DFT results

compound	symmetry	method	volume [Å³/atom]
Ti2SiAsTe2	P-4m2, no. 115	r²SCAN+rVV10	21